Computed values

CaAl<sub>2</sub>SiO<sub>6</sub> [Cc, #9], F atom occupying an O lattice site, under growth conditions most conducive to the defect, on the 4a site at (0.37, 0.22, 0.08)
functional: r2SCAN with HSE06 band edges
defect formation energy at the valence band maximum (q = +1): -3.69 eV
defect formation energy at the valence band maximum (q = -1): 7.40 eV

BaSrAuSi3 [Fmmm]
functional: r2SCAN
principal component of the electric field gradient at the barium site: -4.31 ×10²¹ V/m²
EFG asymmetry parameter η at the Ba site: 0.51
absolute value of eQV_zz/h at the barium nucleus: 24.6 MHz
highest Ba NQR frequency: 12.8 MHz
principal component of the electric field gradient at the strontium site: -2.45 ×10²¹ V/m²
EFG asymmetry parameter η at the Sr site: 0.18

non-crystalline B<sub>0.58</sub>N<sub>0.35</sub>C<sub>0.07</sub> (ρ = 3.240 g/cm³)
functional: r2SCAN with HSE06's shift
remark: a learned potential made the glass; this method failed a lab check: refractive index
n (λ = 633 nm): 2.762

NbCo2Al [P4/mmm]
functional: LDA (VWN)+SOC
N(E) within ~0.2 eV of E<sub>F</sub>: 0.748 states/eV per atom
Fermi velocity averaged over the Fermi surface: 3.773 10⁵ m/s

thenardite-type Cd<sub>2</sub>SiO<sub>4</sub>, calculated at 600 K
functional: r2SCAN
upper cut-off frequency enclosing 50% of the integrated spectral thermal conductivity κ(ω): 52 cm-1
upper cut-off frequency enclosing 90% of the integrated spectral thermal conductivity κ(ω): 291 cm-1

CdS<sub>0.625</sub>Te<sub>0.375</sub> [P6<sub>3</sub>mc, #186], random solid solution
functional: HSE06
calculated band gap with SOC: 1.46 eV
calculated E<sub>g</sub> bowing factor: 1.60 eV
bowing parameter b (with SOC): 1.82 eV

Ni<sub>2</sub>As(111) surface [Fm-3m, #225], 12.5 Å thick film
functional: PBEsol
N(E) within ~0.2 eV of E<sub>F</sub>: 0.921 states/eV per atom

Ba3V2O8 [R-3m], holes
functional: r2SCAN + SOC
Seebeck coefficient (1e+18 cm⁻³ doping, 900 K): 853 uV/K
Seebeck coefficient (1e+19 cm⁻³ doping, 900 K): 654 uV/K
Seebeck coefficient (1e+20 cm⁻³ doping, 900 K): 456 uV/K
Seebeck coefficient (1e+21 cm⁻³ doping, 900 K): 260 uV/K

Ga<sub>2</sub>SbTe<sub>3</sub>Se [Cm, #8]
functional: r2SCAN
mean Se–neighbor distance (2 nearest neighbors): 2.433 Å
mean Te–neighbor distance (2 nearest neighbors): 2.651 Å

La2CuScS5 [Cmc21]
functional: r2SCAN
average QTAIM atomic volume of La: 20.4 Å³
average QTAIM atomic volume of Cu: 12.9 Å³
average QTAIM atomic volume of Sc: 10.2 Å³
average QTAIM atomic volume of S: 25.4 Å³

Cs<sub>2</sub>AmS<sub>3</sub> [C2/m, #12]
functional: HSE06
calculated direct gap E<sub>g</sub>^dir: 0.56 eV

Hf<sub>2</sub>Ti<sub>4</sub>In<sub>3</sub> [C2/m, #12]
functional: r2SCAN
enthalpy of formation: -0.20 eV/atom

Ta<sub>7</sub>Cu<sub>6</sub> [R-3m, #166]
functional: LDA (VWN)
N(E) within ~0.4 eV of E<sub>F</sub>: 0.782 states/eV per atom

MnAu<sub>5</sub>Al<sub>2</sub> [Pbam, #55]
functional: r2SCAN
absolute value of eQV_zz/h at the aluminum nucleus: 2.49 MHz
highest Al NQR frequency: 0.721 MHz

TiCrSe<sub>2</sub> [P-31m, #162]
functional: LDA
N(E) within ~0.4 eV of E<sub>F</sub>: 0.840 states/eV per atom
near-E<sub>F</sub> spin polarization: 7.21 %
largest atomic spin magnetic moment: 1.985 Bohr magnetons

ScPd<sub>7</sub>Au<sub>4</sub> [P-1, #2]
functional: r2SCAN
mean atomic volume: 16.0 Å^3/atom

orthorhombic Sr2Ge [Pnma]
functional: r2SCAN
crystal density: 4.08 g/cm^3
energy above the convex hull of competing phases: -59 meV atom⁻¹
atomisation energy per atom: 3.14 eV/atom

Ca<sub>2</sub>(BO<sub>3</sub>)Cl [P2<sub>1</sub>/c, #14], calculated at 600 K
functional: r2SCAN
lattice contribution to the thermal conductivity: 2.0 W/mK
lattice thermal conductivity without isotope scattering: 2.1 W/mK
lattice thermal conductivity at a crystallite size of 100 nm: 1.8 W/mK
phonon thermal diffusivity D<sub>ph</sub>: 0.81 mm²/s
volumetric heat capacity at constant volume: 2.48 MJ/(m³ K)
heat-capacity-weighted mean anharmonic linewidth relative to frequency (%): 3.9

TiAu<sub>4</sub> [C2/m, #12]
functional: HSE06
calculated bandgap: 0.00 eV

Rh2ZnAl8 [C2/m]
functional: r2SCAN
average QTAIM atomic volume of Rh: 33.0 Å³
average QTAIM atomic volume of Zn: 19.9 Å³

La3Cu3Zn8 [Immm]
functional: r2SCAN
real permittivity ε′ at 633 nm: -9.2
imaginary relative permittivity (2nk) at 633 nm: 20

PbFCl-type SmOCl
functional: r2SCAN
maximum phonon wavenumber: 584 cm-1
highest LO phonon frequency at Γ: 563 cm-1
DOS-weighted average phonon frequency ω<sub>av</sub>: 244 cm-1
Debye characteristic temperature from the first moment of the phonon spectrum: 469 K
largest phonon DOS gap: 100 cm-1
ZPVE: 45.5 meV atom⁻¹

La3Ni3Si7 [Amm2]
functional: r2SCAN
ρλ product along the least favorable axis: 80.0 ×10⁻¹⁶ Ω m²

CaHgAsCl [R-3m, #166]
functional: rVV10
Hill shear modulus: 12.56 GPa
isotropic Young's modulus in the Voigt–Reuss–Hill (VRH) scheme: 34.29 GPa
elastic stiffness c11: 72.26 GPa
elastic stiffness c12: 38.06 GPa
elastic stiffness c13: 31.21 GPa
elastic stiffness c33: 47.95 GPa